Calculated properties

At the DFT-r2SCAN level, Ca6Mg2O (No. 225) shows an oxygen 2p occupation number per atom of 5.5 and an occupied O 2p band center relative to the Fermi level of -5.14 eV.

At the DFT-r2SCAN level, Y2ZrRh2 (Immm) shows a B_0 of 101 GPa.

According to DFT-r2SCAN, Fe3AlC (No. 166) has a Raman efficiency of the strongest peak of 0 ×10⁻⁹ per cm per sr and a Raman scattering efficiency integrated over the whole spectrum of 0 ×10⁻⁹ per cm per sr.

According to DFT-r2SCAN, the (11-20) surface plane of SrYSi4N7 (No. 186) (outermost layer N (out of SiN2), subsurface SiN (out of SiN2) and SrYSi2N3) has a surface relaxation Δz of the outer N atoms (relative to the slab center, outward positive) of -0.09 Å.

According to r2SCAN+rVV10, HfPoS (P3m1) has a Fermi-level density of states of 0.27 per eV per atom.

According to DFT-r2SCAN, TiVCu4Zn2 (No. 123) has a first-neighbor distance r(Cu–Zn) of 2.55 Å, a first-neighbor distance r(V–Cu) of 2.55 Å and a first-neighbor distance r(Ti–Cu) of 2.57 Å.

According to r2SCAN+rVV10 with HSE06 band edges, a P antisite on the Si site (PSi) in Sr2GaSiP (No. 11) (under the most favorable growth conditions for the defect) (remark: further charges may be stable) has an E_form (E_F at midgap) of 0.41 eV.

According to DFT-r2SCAN, Ni5Ir (No. 65) has a volume of 11.3 Å3/atom.

At the DFT-r2SCAN level, CaPd2Sn (Fm-3m) shows a B_0 of 97 GPa.

At the DFT-r2SCAN level, Ti2Ni2Ag (P4/mbm) shows a single-crystal elastic constant C11 of 235 GPa, a single-crystal elastic constant C12 of 108 GPa, a single-crystal elastic constant C13 of 125 GPa, a single-crystal elastic constant C33 of 213 GPa, a single-crystal elastic constant C44 of 61.6 GPa and a single-crystal elastic constant C66 of 79.9 GPa.

At the r2SCAN+rVV10 and r2SCAN level, CdZn2Se3 (No. 9) shows a maximum e_33 over all directions of 0.15 C m⁻², a largest longitudinal piezoelectric modulus d of 2.3 pC/N, a maximum shear piezoelectric charge constant of 4.0 pC/N, an absolute value of the hydrostatic piezoelectric charge coefficient of 0.2 pC/N, a maximum g_33 over all directions of 26.4 mV m/N and a maximum thickness-mode electromechanical coupling coefficient k_t² of 0.3 %.

At the r2SCAN+rVV10 level, GdCuSnTe3 (No. 63) shows a volume of 28.5 Å3/atom.

According to r2SCAN+U, Na3V(BO3)(PO4) (No. 11) has a hole mass along the b-axis of 3.6 m0.

At the r2SCAN + spin-orbit coupling level, Ni7Zn3 (No. 12) shows a dimensionless magnetic hardness (κ) of 3.01, an upper limit of the energy product of 14 kJ/m³ and a spin magnetization μ₀M of 0.26 T.

According to r2SCAN + spin-orbit coupling, holes in Bi6SeO12 (R-3) has a thermoelectric power at 900 K and a carrier density of 1e+18 cm⁻³ of 784 μV/K, a thermoelectric power at 900 K and a carrier density of 1e+19 cm⁻³ of 586 μV/K, a thermoelectric power at 900 K and a carrier density of 1e+20 cm⁻³ of 388 μV/K and a thermoelectric power at 900 K and a carrier density of 1e+21 cm⁻³ of 192 μV/K.

According to DFT-HSE06, Cs2NpO2Br4 (No. 12) has a computed E_g of 2.62 eV.

According to r2SCAN+rVV10, Gd3BiO3(100) [C2/m]/Sr2ZnN2(001) [I4/mmm] has an interface separation energy of 1.09 J/m^2, a minimum interfacial distance of 2.25 Å and an interface dipole of 2.46 eV.

According to r2SCAN + spin-orbit coupling, electrons in BaCu2GeS4 (P3121) has a thermoelectric power at 600 K and a carrier density of 1e+18 cm⁻³ of -550 μV/K, a thermoelectric power at 600 K and a carrier density of 1e+19 cm⁻³ of -357 μV/K, a thermoelectric power at 600 K and a carrier density of 1e+20 cm⁻³ of -191 μV/K and a thermoelectric power at 600 K and a carrier density of 1e+21 cm⁻³ of -61 μV/K.

At the DFT-PBEsol level, MgPb3S3Se (No. 160) shows a Voigt–Reuss–Hill shear modulus of 30.54 GPa, a Hill Young's modulus E_H of 78.66 GPa, an elastic constant C11 of 93.98 GPa, an elastic constant C12 of 40.95 GPa and an elastic constant C13 of 47.69 GPa.

At the DFT (LDA) level, HfRhP (F-43m) shows a ΔH_f of -1.06 eV per atom.

According to r2SCAN+rVV10, Fr3GaO3 (No. 12) has a density of states effective mass for electrons of 0.26 m0, a conduction-band effective DOS at 300 K of 3.3e+18 cm^-3, an energy separation to the next conduction band of 1.45 eV, a valence-band hole effective mass of 13 m0, a hole density-of-states effective mass of 15 m0 and a valence band effective density of states N_v at 300 K of 1.4e+21 cm^-3.

According to r2SCAN+rVV10 with HSE06 band edges, the La2O3(0001) [P-3m1]/BaO(100) [Fm-3m] heterojunction has a VBO (film − the substrate) of -1.46 eV and a CBO (film − the substrate) of 0.583 eV.

At the DFT-r2SCAN level, Ce2Ru2Pb (No. 65) shows an unscreened Drude plasma energy of 3.06 eV, a minimum unscreened ħω_p over polarizations of 1.73 eV, a lowest plasmon frequency of 13.80 eV, a solar absorptance of an opaque sample of 41 %, a visible transmittance T_vis at a film thickness of 10 nm of 16 % and a width of the energy range where the principal components of Re ε differ in sign of 0.00 eV.

At the v2-sregTM level, MnIrCuZn (No. 216) (remark: not the ground state) shows a net magnetic moment μ of 0.97 μB per atom.

At the PET-OMAD-S (machine-learned potential) level, ordered ZnSe0.25Te0.75 (No. 121) shows a Voigt–Reuss–Hill shear modulus of 23.74 GPa, a Hill Young's modulus E_H of 61.73 GPa, an elastic constant C11 of 71.68 GPa, an elastic constant C12 of 41.83 GPa, an elastic constant C13 of 41.34 GPa and an elastic constant C33 of 71.19 GPa.

According to r2SCAN+rVV10 with HSE06 band edges, a substitutional I impurity at the Te site (ITe) in Ga2Te5 (No. 87) (Wyck. 8h, x/a = 0.19, y/b = 0.33, z/c = 0) (remark: further charges may be stable) has a (0/+) CTL below the CBM of 0.01 eV.

According to DFT-r2SCAN, Ba2PdSi3 (No. 69) has a V_zz(Pd) of 16.3 ×10²¹ V/m², a (V_xx − V_yy)/V_zz at the Pd site of 0.02, an absolute value of the nuclear quadrupole coupling constant of palladium of 260 MHz and a highest Pd NQR frequency of 78.0 MHz.

According to DFT-PBEsol, VPd3 (P63/mmc) has a net magnetic moment μ of 0.26 μB per atom.

At the DFT-r2SCAN level, CaHfIrO6 (No. 163) (remark: without LO-TO splitting) shows a top zone-centre optical mode of 705 cm⁻¹.

At the DFT-r2SCAN level, Sc3In3TiS8 (No. 166) shows an absolute value of the nuclear quadrupole coupling constant of indium of 71.2 MHz, a highest In NQR frequency of 11.8 MHz, a V_zz(Ti) of -0.80 ×10²¹ V/m², a (V_xx − V_yy)/V_zz at the Ti site of 0.00, an absolute value of the nuclear quadrupole coupling constant of titanium of 4.77 MHz and a highest Ti NQR frequency of 1.02 MHz.

At the r2SCAN with HSE06's shift level, melt-quenched amorphous (SiO2)0.55(CaO)0.27(ZrO2)0.18 (remark: a learned potential made the glass) shows a computed Tauc gap energy E_T of 5.740 eV and a refractive index n at λ = 633 nm of 1.688.

According to DFT-r2SCAN, the (100) surface plane of Mn2Au5 (No. 12) (outermost layer Au, subsurface Au and Mn) has a vacuum work function of 4.58 eV.